Computed values

HSE06 predicts that UOsB<sub>4</sub> (space group Cmmm) (remark: doubtful: it includes the strain energy of another functional's geometry) has a ΔE<sub>f</sub> of -0.57 eV/atom.

r2SCAN predicts that Ca<sub>8</sub>ZnGa<sub>2</sub> (space group C2/m) has a ρλ along the worst axis of 94.4 ×10⁻¹⁶ Ω m².

HSE06 gives Fe2O(CO3)2 (space group P321) a calculated band gap E<sub>g</sub> of 4.31 eV.

r2SCAN predicts that the (01-12) surface of Sc<sub>7</sub>O<sub>3</sub>N<sub>4</sub> (space group R3m) has a surface energy σ of 1.06 J m⁻².

r2SCAN predicts that the (110) surface of Ta<sub>4</sub>Rh<sub>5</sub> (space group I4/mmm) (top layer a half layer of Rh, then 2 Ta) has a surface energy σ of 2.72 J m⁻².

r2SCAN gives Ag<sub>5</sub>Au<sub>3</sub> (space group P2/m) a mean atomic volume of 17.4 Å³ per atom.

r2SCAN predicts that Ca<sub>4</sub>Pd<sub>2</sub>Cu (space group Cm) has a mean Bader charge on calcium atoms of 1.27 e, a mean Bader charge on palladium atoms of -1.80 e and a mean Bader charge on copper atoms of -1.46 e.

r2SCAN+rVV10 gives a random alloy of Ge0.75Mg0.25Se (space group Immm) (remark: The cell didn't keep the structure that is given, since the atoms of one kind of site moved 0.13 Å together, so its values are those of a distorted form; The semilocal gap was 0.16 eV narrower at other k-points than at the end members' valleys, so the gap is too wide by about that) an avg. interatomic distance for bonded Ge–Se pairs of 2.83 angstrom and an avg. interatomic distance for bonded Mg–Se pairs of 2.77 angstrom.

r2SCAN with spin–orbit coupling gives electrons in BaMg<sub>2</sub>Si<sub>2</sub> (space group I4/mmm) (remark: The undoped crystal's own electrons and holes change the coefficient by 10 μV/K or more up to 10²¹ per cm³ at 300 K, up to 10²¹ at 600 K and up to 10²¹ at 900 K, and the second set's often at heavier doping and lower temperature too. Those values, of which some even have their sign reversed, hang on the overlap, and on giving electrons and holes the same relaxation time. r2SCAN can close a real gap. HSE06 gives these bands no gap) a Seebeck coefficient S at T = 900 K and doping concentration 1e+18 cm⁻³ of -11 uV/K, a Seebeck coefficient S at T = 900 K and doping concentration 1e+19 cm⁻³ of -11 uV/K, a Seebeck coefficient S at T = 900 K and doping concentration 1e+20 cm⁻³ of -16 uV/K and a Seebeck coefficient S at T = 900 K and doping concentration 1e+21 cm⁻³ of -58 uV/K.

r2SCAN gives Sr<sub>8</sub>NiRh<sub>2</sub> (space group P-1) a mean atomic volume of 39.4 Å³ per atom.

r2SCAN predicts that a PdSi/Si(111) Schottky contact, with Ca segregated at the interface has an interfacial energy of 0.49 J m⁻².

PBEsol gives LaSF (space group R-3m) a lowest zone-center optical phonon frequency (negative if imaginary) of 34.79 cm⁻¹, a mean phonon thermal conductivity κ<sub>ph</sub> at a temperature of 300 K of 4.334 W/(m·K), a κ<sub>L</sub> perpendicular to c at room temperature of 4.747 W/(m·K), a lattice thermal conductivity in the c direction at room temperature of 3.508 W/(m·K) and an average κ<sub>L</sub> at room temperature (isotopically pure) of 4.338 W/(m·K).